Computed values

AgInTeS4 (Imma), electrons by r2SCAN + SOC (remark: The undoped crystal's own electrons and holes change the coefficient by 10 μV/K or more up to 10¹⁸ per cm³ at 900 K, and the second set's often at heavier doping and lower temperature too. Those values hang on the gap, and on giving electrons and holes the same relaxation time. r2SCAN usually makes a gap too narrow. HSE06 gives these bands a gap of 1.16 eV) → 300 K Seebeck coefficient when doped to 1e+18 carriers per cubic centimeter -409 μV/K, 300 K Seebeck coefficient when doped to 1e+19 carriers per cubic centimeter -219 μV/K, 300 K Seebeck coefficient when doped to 1e+20 carriers per cubic centimeter -76 μV/K, 300 K Seebeck coefficient when doped to 1e+21 carriers per cubic centimeter -20 μV/K
monoclinic BiAl2BO6 (C2/c, no. 15) by r2SCAN → energy above the ground-state hull 96 meV/atom, E_coh per atom 5.83 eV/atom, mass per unit volume 5.33 g/cm³, energy of formation including the spin-orbit interaction -2.505 eV/atom
TaGe38Sb7I8 (R3) by HSEsol → magnetization M 0.00 μB/atom
monoclinic C9H3FMn2O6 (C2/c, no. 15) by r2SCAN + SOC → magnetocrystalline anisotropy coefficient 0.012 MJ/m³, magnetic anisotropy energy (MAE) 0.0088 meV per magnetic atom
orthorhombic CsMoO2Cl3 (Imma, no. 74) by HSE06 → computed electronic band gap 2.88 eV
shandite-type Co3Sn2S2 by r2SCAN → (ρλ)_max (worst transport axis) 67.9 ×10⁻¹⁶ Ω m², current spin polarization 100 %
tetragonal Cu2MgTiSe4 (I-42m, no. 121) by HSE06 + SOC → thermoelectric power of the undoped crystal parallel to the a axis at 900 K 112 μV/K, Sc (undoped, 900 K) -333 μV/K
rhombohedral NaDySeS (R3m, no. 160) by r2SCAN (remark: 4f levels left out) → computed Eg^dir 3.20 eV